Computed values

Calculations on Bi2SrO6 in P-31m, No. 162 (+3% uniaxial strain parallel to [11-20]) with DFT-PBEsol (remark: doubtful: two programs disagree under PBEsol) yield a 589 nm extinction coefficient of 0.343. Calculations on Ag4C4N4Te3S in Pm, No. 6 (under biaxial strain of +4.5% in the (001) plane, other dimensions fixed) with evGW0@r2SCAN (remark: doubtful) yield a 589 nm extinction coefficient of 0.000. With SCAN, we obtain for InB3N3P in Amm2, No. 38 a 589 nm extinction coefficient of 1.531, a refractive index at a wavelength of 193 nm of 1.206 and a 193 nm extinction coefficient of 1.210.